DFT results

compound; symmetry; system; theory; remark; result
AuMg₂Sr; Cmcm; -; r2SCAN; -; "CIE L* 80; a* (CIELAB colour) 5; b* -9; CIELAB chroma C* 10"
Nb₂Sr₆O₁₁; P1; -; r2SCAN+rVV10; -; average volume per atom 15.2 Å³/atom
GaTiMn₂; Fm-3m; -; r2SCAN; -; enthalpy of formation -0.27 eV/atom
TaSb₂N₃; P4/mmm; -; r2SCAN; -; lowest ω_opt(Γ) (< 0 if imaginary) -188.9 cm^-1
CdO; P3m1; -; r2SCAN+SOC; The undoped crystal's own electrons and holes change the coefficient by 10 μV/K or more up to 10¹⁹ per cm³ at 300 K, up to 10²⁰ at 600 K and up to 10²⁰ at 900 K, and the second set's often at heavier doping and lower temperature too. Those values, of which some even have their sign reversed, hang on the gap, and on giving electrons and holes the same relaxation time. r2SCAN usually makes a gap too narrow; "Seebeck coefficient at zero doping and 300 K with 1/τ(E) ∝ DOS(E) -104 μV K⁻¹; Seebeck coefficient at zero doping and 600 K with 1/τ(E) ∝ DOS(E) -56 μV K⁻¹; Seebeck coefficient at zero doping and 900 K with 1/τ(E) ∝ DOS(E) -42 μV K⁻¹"
tetradymite-type Sb₂Te₂Se; -; T = 300 K; r2SCAN+rVV10; -; "κ-weighted median phonon group velocity for transport along the most conductive direction 1.3 km s⁻¹; median lifetime of heat-carrying phonons along the direction of highest thermal conductivity 11 ps"
MnNiDy₂O₆ double perovskite; -; -; r2SCAN+U; -; "electric field gradient (EFG) V_zz at nickel nuclei -1.64 ×10²¹ V/m²; (V_xx − V_yy)/V_zz at the Ni site 0.61; absolute value of the nuclear quadrupole coupling constant of nickel 6.44 MHz; highest ν_NQR(Ni) 3.42 MHz; electric field gradient (EFG) V_zz at manganese nuclei 1.32 ×10²¹ V/m²; (V_xx − V_yy)/V_zz at the Mn site 0.47"
Ti₂AlN (0001) (P6₃/mmc) on a Rb₂S₃ (010) (Cmc2₁) substrate; -; -; r2SCAN+rVV10; this method failed a lab check: work of separation; work of interfacial separation 3.48 J m⁻²
Hf3Mo4; I4/mmm; -; LAK; -; density of states within about 0.2 eV of the Fermi energy 1.260 states/eV per atom
Ti6As2O; C2/m; -; r2SCAN; -; density of states at the Fermi level 0.64 per eV per atom
ZnBeGe₂As₄; I-4; vacancy on the arsenic sublattice; r2SCAN with HSE06 band edges; further charges may be stable; emission bandwidth at 300 K for electron capture by a center of charge 0 0.25 eV
Sn₃Pd₄Ba₂Sb; P-4m2; -; r2SCAN; -; "partial DOS of Ba 5d states at E_F per eV and Ba atom 0.54; partial DOS of Pd 4d states at E_F per eV and Pd atom 0.27; partial DOS of Sn 5s states at E_F per eV and Sn atom 0.056; partial DOS of Sn 5p states at E_F per eV and Sn atom 0.74; partial DOS of Sb 5s states at E_F per eV and Sb atom 0.031; partial DOS of Sb 5p states at E_F per eV and Sb atom 0.40"
NiVP; Pnma; neutral vacancy on the phosphorus sublattice, P-rich conditions; r2SCAN; -; E_form 3.57 eV
ordered Ta₀.₅Nb₀.₅Co₂; P6₃mc; ferromagnetic (11-20) sheets with alternating magnetization; WC; -; "density of states within about 0.4 eV of the Fermi energy 1.452 states/eV per atom; spin polarization near E_F -1.34 %; largest single-site spin moment (m_max) 0.091 Bohr magnetons"
CoSc₂As; Amm2; -; r2SCAN; -; Debye temperature from elastic constants 422.5 K
Ta₄Sb₂AsP; P-3m1; -; PBEsol; -; average volume per atom 18.9 Å³/atom